Simulation summary

Formula	Space group	Method	Unit cell volume (Z = 2) [Å³]
hexagonal ScInSe3	No. 194	DFT-PBEsol	262.3